Computed values

ordered Mg<sub>0.25</sub>Cd<sub>0.5</sub>Zn<sub>0.25</sub>Se [No. 156], Bi replacing Se (next to 3 Mg and 1 Zn), 1 in every 16 substituted
functional: r2SCAN+D3(BJ)
remark: doubtful: the moment doesn't fit the electron count, so bands are partly filled on this k-mesh
net spin moment of the cell: 0.797 μB
largest spin moment on one atom: 0.394 μB

zinc-blende MgSe, Cr replacing Mg, 6.25% Cr-doped
functional: DFT-r2SCAN
net spin moment of the cell: 4 μB
largest spin moment on one atom: 3.664 μB

HfPtS2Se2 [P3m1], As substituting for Se (next to 3 Pt), 1 in 8
functional: r2SCAN+D3(BJ)
remark: doubtful: the moment doesn't fit the electron count, so bands are partly filled on this k-mesh
net spin moment of the cell: 0.889 μB
largest spin moment on one atom: 0.191 μB

HfSn<sub>2</sub>GeO<sub>8</sub> [No. 115], N replacing O (next to 1 Hf and 2 Sn), 1 in every 16 substituted
functional: vdW-DF2
net spin moment of the cell: 0.999 μB
largest spin moment on one atom: 0.560 μB

VSe [No. 63], Pt replacing vanadium, 1 in every 16 substituted
functional: DFT-r2SCAN
remark: doubtful
net spin moment of the cell: 4.997 μB
largest spin moment on one atom: 2.564 μB

In2Ga4PAs5 [Cm], neutral As vacancy (site 2 of 5), 36-atom cell
functional: r2SCAN+D3(BJ)-ATM
remark: doubtful
net spin moment of the cell: 0.111 μB
largest spin moment on one atom: 0.013 μB

LaVO<sub>4</sub> [No. 88], Cl replacing O, 12.5% Cl-doped
functional: revTPSS
net spin moment of the cell: 1 μB
largest spin moment on one atom: 0.892 μB

M-type GdTaO<sub>4</sub>, N replacing O (3-fold site), 1 in every 16 substituted
functional: vdW-DF2
net spin moment of the cell: 29 μB
largest spin moment on one atom: 6.761 μB

LiInP<sub>2</sub>O<sub>7</sub> [No. 4], Mg replacing Li, 1 in every 6 substituted
functional: DFT-PBEsol
remark: doubtful: the cell isn't fully relaxed
net spin moment of the cell: 1 μB
largest spin moment on one atom: 0.264 μB

Cs4Cl3Br [Pm-3m], neutral Cs vacancy (next to 2 Br and 4 Cl), 32-atom cell
functional: r2SCAN+rVV10
remark: doubtful
net spin moment of the cell: 1 μB

ScInGa2N4 [C2/m], neutral Ga vacancy, 32-atom cell
functional: r2SCAN-L
remark: doubtful: the moment doesn't fit the electron count, so bands are partly filled on this k-mesh
net spin moment of the cell: 2.586 μB
largest spin moment on one atom: 0.263 μB

ordered Ba<sub>0.5</sub>Sr<sub>0.25</sub>Ca<sub>0.25</sub>S [No. 10], As replacing S (next to 3 Ba, 1 Ca and 2 Sr), 1 in every 16 substituted
functional: DFT-r2SCAN
net spin moment of the cell: 1 μB

KTlTe<sub>2</sub> [No. 140], Sb replacing Te, 1 in every 16 substituted
functional: DFT-HSE06
net spin moment of the cell: 1 μB
largest spin moment on one atom: 0.531 μB

HgZn<sub>2</sub>S<sub>3</sub> [No. 160], Cu replacing Zn (site 1 of 2), 1 in every 8 substituted
functional: WC
remark: doubtful: the moment doesn't fit the electron count, so bands are partly filled on this k-mesh
net spin moment of the cell: 0.555 μB
largest spin moment on one atom: 0.144 μB

KLaSiS<sub>4</sub> [No. 4], neutral K antisite on the La site, periodic cell with 28 atoms
functional: DFT-r2SCAN
remark: doubtful: the moment doesn't fit the electron count, so bands are partly filled on this k-mesh
net spin moment of the cell: 1.333 μB
largest spin moment on one atom: 0.209 μB

HCoOCl [P63mc], Fe substituting for Co, 12.5% Fe
functional: DFT-PBEsol
net spin moment of the cell: 25 μB
largest spin moment on one atom: 3.642 μB

Ga<sub>3</sub>Al<sub>4</sub>As<sub>7</sub> [No. 8], neutral vacancy on the Al sublattice (site 1 of 4), periodic cell with 28 atoms
functional: DFT-r2SCAN
remark: doubtful: the moment doesn't fit the electron count, so bands are partly filled on this k-mesh
net spin moment of the cell: 1.145 μB
largest spin moment on one atom: 0.217 μB

LiUO3 [R3c], Pb substituting for Li, 1 in 8
functional: vdW-DF2
net spin moment of the cell: 9 μB
largest spin moment on one atom: 1.190 μB

scheelite-type YVO4 [I41/a], Te substituting for Y, 1 in 4
functional: DFT-PBEsol
net spin moment of the cell: 1 μB
largest spin moment on one atom: 0.422 μB

CsGdCdSe<sub>3</sub> [No. 63], neutral vacancy on the Cd sublattice, periodic cell with 36 atoms
functional: DFT-PBEsol
net spin moment of the cell: 40 μB
largest spin moment on one atom: 6.916 μB

In<sub>7</sub>P<sub>3</sub>As<sub>4</sub> [No. 146], Si replacing P, 1 in every 6 substituted
functional: r2SCAN+rVV10
remark: doubtful
net spin moment of the cell: 0.000 μB
largest spin moment on one atom: 0.000 μB

LiMgH<sub>3</sub> [No. 148], Co replacing Li, 1 in every 8 substituted
functional: DFT-r2SCAN
net spin moment of the cell: 2 μB
largest spin moment on one atom: 1.732 μB

AgAlSnSe4 [I-4], P substituting for Se, 1 in 20
functional: DFT-PBEsol
net spin moment of the cell: 1 μB
largest spin moment on one atom: 0.325 μB

CsRbAuP [No. 11], neutral vacancy on the P sublattice, periodic cell with 32 atoms
functional: DFT-r2SCAN
remark: doubtful: the moment doesn't fit the electron count, so bands are partly filled on this k-mesh
net spin moment of the cell: 0.750 μB
largest spin moment on one atom: 0.035 μB

Si2CN4 [Aea2], Ir substituting for Si, 1 in 8
functional: TASK
net spin moment of the cell: 1 μB
largest spin moment on one atom: 0.531 μB

baddeleyite-type TiO2 [P21/c], Lu substituting for Ti, 1 in 8
functional: DFT-HSE06
remark: doubtful
net spin moment of the cell: 0.250 μB
largest spin moment on one atom: 0.109 μB

V3O7 [Pmmn], neutral V vacancy (7-fold site), 40-atom cell
functional: rVV10
net spin moment of the cell: 1 μB

BiTe<sub>2</sub>Br<sub>4</sub> [No. 2], I replacing Te (site 2 of 2), 1 in every 8 substituted
functional: r2SCAN+rVV10
net spin moment of the cell: 1 μB
largest spin moment on one atom: 0.269 μB

BiSbSe<sub>2</sub>Te [No. 160], Ti replacing Sb, 25% Ti-doped
functional: r2SCAN+D3(BJ)
net spin moment of the cell: 1 μB
largest spin moment on one atom: 0.847 μB

Sn<sub>2</sub>O<sub>3</sub>, Bi replacing Sn (6-fold site) in a sheet, 1 in every 12 substituted
functional: DFT-PBEsol
net spin moment of the cell: 1 μB
largest spin moment on one atom: 0.121 μB

Pd3Bi2MnO8 [P-1], Pb substituting for Bi, 1 in 4
functional: HSEsol
net spin moment of the cell: 5 μB
largest spin moment on one atom: 2.793 μB

InGaZnO<sub>4</sub> [No. 160], Na replacing Ga, 1 in every 4 substituted
functional: DFT-r2SCAN
net spin moment of the cell: 2 μB
largest spin moment on one atom: 0.268 μB